DFT results

Li2Ti6O13 (lithium hexatitanate) [C2/m], (20-1) surface, terminated by Li (out of LiO), with O, O (out of LiO) and Ti beneath, from the bulk band edges by DFT (r2SCAN) → E_vac − E_VBM 6.19 eV
Nb2Ru3Ge2(10-14) slab [R3m], terminated by a half layer of Ru, with NbGe beneath, from the bulk band edges by hybrid DFT (HSE06) → E_vac − E_VBM 4.28 eV
In2Ga3P3S3(010) slab [Pmm2] by DFT (r2SCAN) → E_vac − E_VBM 6.08 eV
CsSnSe3(11-1) slab [P-1], Se-terminated, with Se and SnSe beneath, from the bulk band edges by hybrid DFT (HSE06) → E_vac − E_VBM 6.04 eV
RbY3F10(100) slab [Fm-3m], Y-terminated, with a half layer of Rb and 4 F beneath, from the bulk band edges by DFT (r2SCAN) → E_vac − E_VBM 7.86 eV
Zr3TiO8(101) slab [I-42m], O-terminated, with Zr beneath, from the bulk band edges by DFT (r2SCAN) → E_vac − E_VBM 6.64 eV
CaZn3(CO3)4(11-23) slab [R32], terminated by a half layer of O, with C (out of ZnC2), Ca, a half layer of O, O, O, a half layer of Zn, C, 2 O, 2 O (out of 3 O) and ZnC2 beneath, from the bulk band edges by hybrid DFT (HSE06) → E_vac − E_VBM 7.36 eV
SrCaNCl [R3m], (11-20) surface, 7.5 Å film by revTPSS → E_vac − E_VBM 2.58 eV
BaCu2O2(101) slab [I41/amd], terminated by a half layer of Cu, with BaO beneath, from the bulk band edges by DFT (r2SCAN) → E_vac − E_VBM 2.65 eV
Ba5Nb2O10 [Cmc21], (110) surface, ending in half a plane of Ba4O2 over O, from the bulk band edges by DFT (r2SCAN) → E_vac − E_VBM 3.59 eV
Sb2Se2S(100) slab [Pnma] by r2SCAN+rVV10 → E_vac − E_VBM 5.45 eV
Ca2CrTaO6(001) slab [P21/c], terminated by 2 O, with CrTa beneath, from the bulk band edges by hybrid DFT (HSE06) → E_vac − E_VBM 6.32 eV
La4Cu6MnS10 [P-1], (1-13) surface, ending in 2 S over La, from the bulk band edges by hybrid DFT (HSE06) → E_vac − E_VBM 5.04 eV
Cd(H2PO3)2·H2O(20-1) slab [P-1], terminated by O (out of HO), with H (out of HO) and CdH2PO3 beneath, from the bulk band edges by r2SCAN+rVV10 → E_vac − E_VBM 7.99 eV
Ca3MgTe4(010) slab [Cmmm], CaMgTe2-terminated, with Ca2Te2 beneath, from the bulk band edges by r2SCAN+rVV10 → E_vac − E_VBM 5.03 eV
BiMg2VO6(301) slab [Pnma] by DFT (r2SCAN) → E_vac − E_VBM 5.71 eV
BeP2 (beryllium diphosphide) [C2/c], (110) surface, terminated by 2 P, with BeP beneath, from the bulk band edges by DFT (r2SCAN) → E_vac − E_VBM 5.67 eV
NaNbN2(10-17) slab [R-3m], terminated by a half layer of Na, with N beneath, from the bulk band edges by DFT (r2SCAN) → E_vac − E_VBM 3.27 eV
Ca2SnO4 (calcium orthostannate) [Pbam], (111) surface by DFT (r2SCAN) → E_vac − E_VBM 5.02 eV
Ba2Ag2NiO2Se2(105) slab [I4/mmm], terminated by a half layer of O, with Ag beneath, from the bulk band edges by DFT (r2SCAN) → E_vac − E_VBM 4.08 eV
olivine-type sodium tetrachlorozincate(010) slab, terminated by a half layer of Na, with Cl beneath, from the bulk band edges by hybrid DFT (HSE06) → E_vac − E_VBM 7.95 eV
Gd3BiO7 [P-1], (001) surface, ending in half a plane of Bi over 2 O, from the bulk band edges by DFT (r2SCAN) → E_vac − E_VBM 5.40 eV
Sn2WMo2S10 [Cm], sheet, 1 layer by GAM → E_vac − E_VBM 5.63 eV
KAl2(PO4)2(OH)·4H2O [Pba2], (010) surface, ending in O over H, O (out of OH), H (out of OH) and O, from the bulk band edges by hybrid DFT (HSE06) → E_vac − E_VBM 8.19 eV